## La3Ru2Sn7 [#10], substitutional As impurity at the Sn site (AsSn) (site 2 of 4), 1 in every 14 substituted
MACE-MPA-0 (machine-learned potential) results
ΔE_sub: -0.37 eV

## A15 Mo3Pt [Pm-3n], Bi substituting for Pt, 1 in 8
PBEsol results
remark: doubtful
ΔE_sub: 2.09 eV

## Ca2IrPd3Sn4 [#115], substitutional Pb impurity at the Sn site (PbSn) (site 1 of 3), 1 in every 16 substituted
HSE06 results
ΔE_sub: 0.57 eV

## alpha-AlC2Ti3, substitutional Na impurity at the Ti site (NaTi) (3-fold site), 1 in every 24 substituted
PET-OMat-S (machine-learned potential) results
ΔE_sub: 4.35 eV

## perovskite O3TiY [#62], substitutional P impurity at the O site (PO) (5-fold site), 1 in every 24 substituted
PBEsol results
ΔE_sub: 5.87 eV

## MoPt2-type Pt2W, substitutional Na impurity at the W site (NaW), 1 in every 9 substituted
PET-MAD-S 1.6 (machine-learned potential) results
ΔE_sub: 1.12 eV

## ordered Ga0.375Al0.625As0.5Sb0.5 [#160], substitutional Bi impurity at the Sb site (BiSb) (site 4 of 4), 1 in every 12 substituted
r2SCAN results
ΔE_sub: 0.68 eV

## NbCoAl [I4mm], Mn substituting for Nb, 1 in 9
mBEEF results
remark: doubtful: it includes the strain energy of another functional's geometry
ΔE_sub: 0.67 eV

## CuIrNiS4 [#74], substitutional Rh impurity at the Ir site (RhIr), 1 in every 4 substituted
r2SCAN+SOC results
remark: doubtful: it includes the strain energy of another functional's geometry
ΔE_sub: -0.25 eV

## MgNi8Sc3 [#8], substitutional Pd impurity at the Ni site (PdNi) (site 1 of 4), 1 in every 24 substituted
r2SCAN results
ΔE_sub: -0.35 eV

## NbS5Te3W3 [#156], substitutional Cl impurity at the Te site (ClTe) (site 1 of 3), 1 in every 12 substituted
HSE06 results
remark: doubtful: it includes the strain energy of another functional's geometry
ΔE_sub: -0.38 eV

## Zr4GaC2P [P-6m2], Sn substituting for Ga, 1 in 4
r2SCAN results
ΔE_sub: -0.44 eV

## L12 Fe3Pt [Pm-3m], Cr substituting for Fe, 1 in 24
PBEsol results
remark: doubtful
ΔE_sub: -0.47 eV

## CoGaMo [#216], substitutional Re impurity at the Mo site (ReMo), 1 in every 8 substituted
PET-OMat-S (machine-learned potential) results
ΔE_sub: 0.64 eV

## CaPtRuSi2 [#119], substitutional Ge impurity at the Si site (GeSi), 1 in every 10 substituted
r2SCAN results
ΔE_sub: 0.52 eV

## cubic antiperovskite BiNSr3, substitutional Ge impurity at the N site (GeN), 1 in every 7 substituted
PBEsol results
ΔE_sub: 2.99 eV

## Pd7Sc3 [#2], substitutional Zn impurity at the Pd site (ZnPd) (site 4 of 4), 1 in every 21 substituted
PBEsol results
ΔE_sub: 0.20 eV

## SSb [#164], substitutional Te impurity at the Sb site (TeSb) (site 2 of 3), 1 in every 18 substituted
PET-OMat-S+D3(BJ) (machine-learned potential) results
ΔE_sub: 0.97 eV

## Al2Se3TeZn [#1], substitutional Cu impurity at the Zn site (CuZn), 1 in every 5 substituted
r2SCAN results
ΔE_sub: 1.63 eV

## ZnTe [F-43m], Re substituting for Zn, 1 in 16
PBEsol results
ΔE_sub: 4.69 eV

## cubic BaMoO3, substitutional K impurity at the Ba site (KBa), 1 in every 8 substituted
r2SCAN results
remark: doubtful
ΔE_sub: 1.72 eV

## Ru, substitutional Zn (ZnRu), 1 in every 36 substituted
optPBE-vdW results
remark: doubtful: it includes the strain energy of another functional's geometry
ΔE_sub: 0.54 eV

## CuMg3Si2Y3 [#189], substitutional Lu impurity at the Y site (LuY), 1 in every 9 substituted
PBEsol results
ΔE_sub: 0.21 eV

## CSi11 [#25], substitutional Bi impurity at the Si site (BiSi) (site 5 of 7), 1 in every 44 substituted
SevenNet-0 (machine-learned potential) results
ΔE_sub: 0.74 eV